Compound	Space group	Case	Theory	Result
orthorhombic Zr2Ba2O5	Imma, No. 74	-	DFT (r2SCAN)	wavelength of the dip in reflectivity 600 nm; reflectance at the local minimum of the reflection spectrum 13 %
(001)-oriented monoclinic Co2K6O7 surface	P2_1/c, No. 14	O termination above K and CoO	r2SCAN+U	Δz of surface O (positive away from the slab center) -0.05 angstrom
monoclinic CHKN4O	P2_1/c, No. 14	-	r2SCAN+rVV10	linear pressure coefficient of Eg -27.8 meV/GPa; computed V(dE_g/dV) 0.35 eV; computed rate of change of the minimum vertical gap with the natural logarithm of volume 0.35 eV; bulk modulus B 12.6 GPa
monoclinic AuLaSi3	P2/m, No. 10	-	DFT (r2SCAN)	zz component of the La electric-field-gradient tensor in its principal axis system 1.65 ×10²¹ V/m²; EFG asymmetry parameter η at the La site 0.56; magnitude of the La quadrupole coupling constant 8.23 MHz; maximum lanthanum nuclear quadrupole resonance (NQR) frequency 1.71 MHz